Calculated properties

Crystal & Space group & Method & Result \\
\hline
WMoS2Te2 & P3m1 & rVV10 & cell volume 134.3 Å³; number of formula units Z 1 \\
Fr3RbCu4 & Pmmm & HSE06 hybrid DFT & cell volume (Z = 1) 348.4 Å³ \\
MgZnGa2 & P4/mmm & r2SCAN meta-GGA & unit-cell volume 67.48 Å³; number of formula units Z 1 \\
Ni2MnFe & P4/mmm & DFT (PBE) & cell volume 47.36 Å³; number of atoms in the cell 4 \\
MgTi3O4 & C2/m & r2SCAN+U & volume of the conventional unit cell (48 atoms) 517.9 Å³ \\
O & C2/m & r2SCAN+D4 & unit cell volume (16 atoms) 186.6 Å³ \\
Mg2MnNi2Ga & C2 & r2SCAN meta-GGA & unit-cell volume (Z = 6) 525.6 Å³ \\
La2InGe & Amm2 & PET-OMat-S (machine-learned potential) & unit cell volume (Z = 2) 240.2 Å³ \\
rock salt BaO & Fm-3m & DFT-LDA & unit cell volume 162.6 Å³; number of atoms in the cell 8 \\
TiVCl6 & Pnn2 & DFT (PBE) & volume of the unit cell 392.8 Å³; number of atoms in the cell 16; volume per atom 24.55 Å³ \\
Sb2Sr2MgFe2O8 & I4/mmm & PBE+D3(BJ) & conventional cell volume 401.7 Å³; number of atoms in the cell 30 \\
Nb3CuRh2 & C2/m & r2SCAN meta-GGA & volume of the conventional unit cell (Z = 4) 369.1 Å³ \\
Si & - & r2SCAN meta-GGA & volume of the conventional unit cell 161.8 Å³; number of atoms in the cell 8; volume per atom 20.23 Å³ \\
YMg4Ag5 & P4/mmm & r2SCAN meta-GGA & unit cell volume (10 atoms) 192.1 Å³ \\
NaLaSbI & P4/mmm & PBE+D3 & volume of the unit cell (4 atoms) 135.0 Å³; volume per atom 33.76 Å³ \\
YGa6AlN8 & P-42m & GFN1-xTB (tight binding) & volume of the unit cell (16 atoms) 201.7 Å³ \\
ZrPt2Se6 & C2/m & rev-vdW-DF2 & volume of the conventional unit cell 405.4 Å³; number of atoms in the cell 18; volume per atom 22.52 Å³ \\
Bi3AlO & Pm-3m & TPSS & volume of the conventional unit cell 120.1 Å³; number of formula units Z 1 \\
Bi2Cu2InO4S2 & I4/mmm & r2SCAN+rVV10 & unit cell volume (22 atoms) 337.0 Å³ \\
PbZn4SeTe4 & R3m & DFT (PBEsol) & unit cell volume (hexagonal axes) 885.6 Å³; number of formula units Z 3 \\
Hf4Pt3Au & Pm & SevenNet-l3i5 (machine-learned potential) & conventional cell volume (8 atoms) 153.0 Å³ \\
1T-TiSe2 & - & DFT-LDA & conventional cell volume 59.29 Å³; number of formula units Z 1; volume per atom 19.76 Å³ \\
Mg2PH & R-3m & TM & unit cell volume (hexagonal axes) 240.1 Å³; number of atoms in the cell 12 \\
Cu2FeCl4 & I-42m & BEEF-vdW & volume of the conventional unit cell (14 atoms) 329.1 Å³ \\
GaN & P42/mnm & MACE-MPA-0 (machine-learned potential) & unit cell volume (Z = 4) 97.14 Å³ \\
Pd3CuIn2 & P4/mmm & r2SCAN meta-GGA & unit cell volume (6 atoms) 96.02 Å³; volume per atom 16.00 Å³ \\
hexagonal RhB & - & r2SCAN meta-GGA & volume of the unit cell (4 atoms) 40.40 Å³ \\
K2Mo3S4 & R-3 & r2SCAN meta-GGA & cell volume V (hexagonal axes, 54 atoms) 1230 Å³; volume per atom 22.77 Å³ \\
YZnPO & R-3m & r2SCAN meta-GGA & unit cell volume (hexagonal axes, Z = 6) 393.8 Å³ \\
InCu & Pm-3m & DFT (PBEsol) & volume of the unit cell 33.53 Å³; number of formula units Z 1 \\
V2Os3 & I4/mmm & r2SCAN meta-GGA & unit cell volume (Z = 2) 138.0 Å³ \\
InAl2As3 & P3m1 & MACE-MPA-0 (machine-learned potential) & conventional cell volume (Z = 1) 151.2 Å³; volume per atom 25.20 Å³ \\